Computed values

PBEsol gives a neutral Sn monovacancy (site 1 of 3) in orthorhombic ordered Sn₀.₇₅Ge₀.₂₅O₂ (Pmmm, no. 47) (24-atom host supercell) a calculated maximum bandgap in the neighbourhood of the Fermi energy of 0.952 eV and a calculated energy of the lowest unoccupied state relative to the highest occupied state of 0.000 eV.
HSE06 gives a Cl-for-S substitution (site 5 of 5) in monoclinic Hg1 Pb2 S5 Sn2 (Cm, no. 8) (1/15 substitution) a calculated maximum bandgap in the neighbourhood of the Fermi energy of 0.755 eV and a calculated energy of the lowest unoccupied state relative to the highest occupied state of 0.000 eV.
r²SCAN+rVV10 predicts that a Sn-for-Bi substitution in rhombohedral Al2 Bi1 La1 O6 (R3, no. 146) (1/4 substitution) has a calculated maximum bandgap in the neighbourhood of the Fermi energy of 1.617 eV and a calculated energy of the lowest unoccupied state relative to the highest occupied state of 0.631 eV.
HSE06 predicts that monoclinic Ag2 Hg1 S2 Sn1 Te2 (C2, no. 5) has a calculated maximum bandgap in the neighbourhood of the Fermi energy of 0.603 eV and a calculated energy of the lowest unoccupied state relative to the highest occupied state of 0.603 eV.
HSE06 predicts that a neutral Te antisite on the Se site in tetragonal Cd4 Mn1 Se4 Te1 (I-4, no. 82) (30-atom host supercell) has a calculated maximum bandgap in the neighbourhood of the Fermi energy of 1.456 eV, a calculated energy of the lowest unoccupied state relative to the highest occupied state of 1.456 eV, a net spin magnetization integrated over the cell of 15 μ_B and a largest local magnetic moment (spin contribution) of 4.558 μ_B.
HSE06 gives orthorhombic As3 In7 N1 P3 (Imm2, no. 44) a calculated maximum bandgap in the neighbourhood of the Fermi energy of 0.512 eV and a calculated energy of the lowest unoccupied state relative to the highest occupied state of 0.512 eV.